Computed values

r2SCAN+rVV10 run on rhombohedral KPt2Pb in R-3m finished: volumetric mass density = 9.64 g/cm^3, decomposition energy ΔEd (compound minus competing phases) = 186 meV per atom, cohesive energy of the solid = 4.14 eV atom⁻¹, total DOS at the Fermi energy = 0.44 per eV per atom
PBE run on tetragonal Mg3Au2In4 in I4/mmm finished: volumetric mass density = 7.59 g/cm^3, decomposition energy ΔEd (compound minus competing phases) = 12 meV per atom, cohesive energy of the solid = 2.50 eV atom⁻¹, total DOS at the Fermi energy = 0.41 per eV per atom
r²SCAN run on rhombohedral Ag2TaNbO6 in R3 finished: volumetric mass density = 7.98 g/cm^3, decomposition energy ΔEd (compound minus competing phases) = 10 meV per atom, cohesive energy of the solid = 5.87 eV atom⁻¹
r2SCAN+rVV10 run on tetragonal TlZnGaS4 in I-4 finished: volumetric mass density = 4.87 g/cm^3, cohesive energy of the solid = 3.41 eV atom⁻¹
r²SCAN run on AgWO3(OH)·H2O in P21 finished: volumetric mass density = 5.91 g/cm^3, decomposition energy ΔEd (compound minus competing phases) = 26 meV per atom, cohesive energy of the solid = 4.61 eV atom⁻¹
r²SCAN run on U3Ir3Zn3H2 in P-62m finished: volumetric mass density = 13.78 g/cm^3, cohesive energy of the solid = 4.68 eV atom⁻¹, total DOS at the Fermi energy = 0.745 per eV per atom
r²SCAN run on trigonal LiCu2Zn2Ga in P-3m1 finished: volumetric mass density = 7.24 g/cm^3, decomposition energy ΔEd (compound minus competing phases) = 39 meV per atom, cohesive energy of the solid = 2.68 eV atom⁻¹, total DOS at the Fermi energy = 0.20 per eV per atom
r2SCAN+D4 run on tetragonal LiGaTe2 in P-42c finished: volumetric mass density = 4.70 g/cm^3, decomposition energy ΔEd (compound minus competing phases) = 15 meV per atom
r²SCAN run on tetragonal Li2InPb in P4/mmm finished: volumetric mass density = 6.72 g/cm^3, decomposition energy ΔEd (compound minus competing phases) = 27 meV per atom, cohesive energy of the solid = 2.41 eV atom⁻¹, total DOS at the Fermi energy = 0.33 per eV per atom
r2SCAN+U run on orthorhombic FeGeO3(OH) in Pmn2_1 finished: volumetric mass density = 5.24 g/cm^3, decomposition energy ΔEd (compound minus competing phases) = 29 meV per atom
r²SCAN run on monoclinic Na3Co3Ge2O10 in C2/m finished: volumetric mass density = 4.81 g/cm^3, decomposition energy ΔEd (compound minus competing phases) = 19 meV per atom, cohesive energy of the solid = 4.69 eV atom⁻¹
r²SCAN run on TlCuF3 in I4/mcm finished: volumetric mass density = 7.50 g/cm^3, decomposition energy ΔEd (compound minus competing phases) = -32 meV per atom, cohesive energy of the solid = 3.63 eV atom⁻¹
r2SCAN+U run on rhombohedral NaMgF3 in R3c finished: volumetric mass density = 3.05 g/cm^3; vs measured: NaMgF3 (neighborite, Pnma): density 3.03 g/cm³
r²SCAN run on hexagonal ScTa3N3 in P6_3mc, no spin finished: volumetric mass density = 12.60 g/cm^3, cohesive energy of the solid = 7.45 eV atom⁻¹, total DOS at the Fermi energy = 0.382 per eV per atom
r²SCAN run on ThUN2 in I41/amd finished: volumetric mass density = 12.77 g/cm^3, decomposition energy ΔEd (compound minus competing phases) = 42 meV per atom, cohesive energy of the solid = 6.83 eV atom⁻¹, total DOS at the Fermi energy = 0.56 per eV per atom
r2SCAN+rVV10 run on cubic Na7TaAs4 in P-43m finished: volumetric mass density = 3.51 g/cm^3, decomposition energy ΔEd (compound minus competing phases) = 71 meV per atom, cohesive energy of the solid = 2.93 eV atom⁻¹